Computed values

Hf3Ti3GeSi2 (P-62m) by PBEsol+DMFT => Sommerfeld parameter γ 11.205 mJ/(mol K²)
Nb₂VRh₉ intermetallic (P4/mmm, no. 123) by r²SCAN => energy above the convex hull 12 meV atom⁻¹, cohesive energy of the solid 6.06 eV per atom, total DOS at the Fermi energy 0.49 per eV per atom, bare Sommerfeld coefficient 13.8 mJ/(mol K²), mass per unit volume 11.4 g/cm3
sodium plutonium hafnium sulfide (Na₂PuHfS₄) (P2/m, no. 10) by r²SCAN => energy above the convex hull 47 meV atom⁻¹, cohesive energy of the solid 4.73 eV per atom, total DOS at the Fermi energy 0.30 per eV per atom, bare Sommerfeld coefficient 5.68 mJ/(mol K²), mass per unit volume 5.74 g/cm3, formation energy per atom including spin-orbit coupling -1.771 eV per atom
HfCu₂Zn₁₀ intermetallic (Fmmm, no. 69) by r²SCAN => energy above the convex hull 6 meV atom⁻¹, cohesive energy of the solid 2.36 eV per atom, total DOS at the Fermi energy 0.23 per eV per atom, bare Sommerfeld coefficient 7.0 mJ/(mol K²), mass per unit volume 8.73 g/cm3, formation energy per atom including spin-orbit coupling -0.143 eV per atom
Ti4MoBi (C2/m) by r²SCAN => energy above the convex hull 38 meV atom⁻¹, cohesive energy of the solid 4.57 eV per atom, total DOS at the Fermi energy 0.54 per eV per atom, bare Sommerfeld coefficient 7.62 mJ/(mol K²), mass per unit volume 7.74 g/cm3, formation energy per atom including spin-orbit coupling -0.110 eV per atom
ScNbCo₄ intermetallic (F4̄3m, no. 216), +1% equibiaxial strain in (110) by PBEsol+DMFT => Sommerfeld parameter γ 25.266 mJ/(mol K²)
thallium tantalum tungsten oxide (TlTaWO₆) (Ima2, no. 46) by r²SCAN => entropy of lattice vibrations at 50 K 43.2 J/(mol K), entropy of lattice vibrations at 100 K 88.2 J/(mol K), entropy of lattice vibrations at 200 K 166.5 J/(mol K), entropy of lattice vibrations at 298 K 230.4 J/(mol K), entropy of lattice vibrations at 600 K 364.5 J/(mol K), entropy of lattice vibrations at 1000 K 473.4 J/(mol K)
ruthenium boride (Ru₂B₃) (P6₃/mmc, no. 194), +2% equibiaxial strain in (112̄0) by PBEsol+DMFT => Sommerfeld parameter γ 2.820 mJ/(mol K²)
VWS4 (Amm2), on the lattice of NbWS4 by PBEsol+DMFT => Sommerfeld parameter γ 13.014 mJ/(mol K²)
antiperovskite CInY₃ by GGA-PBEsol => lowest zone-centre optic mode frequency (negative when imaginary) 101.9 cm-1, heat capacity at 300 K under constant pressure 114.95 J/(mol K), entropy (298.15 K) 169.10 J/(mol K)
melt-quenched amorphous Co₅₉Y₁₅B₂₆ by r²SCAN (remark: a learned potential made the glass) => vibrational entropy at 300 K 3.13 k_B per atom, zero-point energy (ZPE) 50.0 meV atom⁻¹
Zr₅Co₄Ni intermetallic (P4/mmm, no. 123) by PBEsol+DMFT at 600 K with a fixed double counting => DMFT magnetic-ion character of the band-edge states (lesser of the two edge values, 0 if there is no gap or a broad band defines it) 0.00 %, electronic heat capacity coefficient by DMFT 40.2 mJ/(mol K²)
MnAl12 (Im-3) by PBEsol+DMFT => Sommerfeld parameter γ 7.59 mJ/(mol K²)
Mg₃IrSn₃ intermetallic (P6₃/mmc, no. 194) by r²SCAN => energy above the convex hull 94 meV atom⁻¹, cohesive energy of the solid 3.37 eV per atom, total DOS at the Fermi energy 0.25 per eV per atom, bare Sommerfeld coefficient 4.06 mJ/(mol K²), mass per unit volume 6.91 g/cm3, formation energy per atom including spin-orbit coupling -0.214 eV per atom
ScAuGa intermetallic (Pnma, no. 62) by r²SCAN => energy above the convex hull 0.0 meV atom⁻¹, cohesive energy of the solid 4.23 eV per atom, total DOS at the Fermi energy 0.38 per eV per atom, bare Sommerfeld coefficient 2.67 mJ/(mol K²), mass per unit volume 9.43 g/cm3, formation energy per atom including spin-orbit coupling -0.835 eV per atom
cubic potassium bismuthide (K3Bi) by r2SCAN+rVV10, quasi-harmonic to first order, at constant pressure, with the electrons' part, if any => r2SCAN-calculated heat capacity Cp at 300 K 106.0 J/(mol K)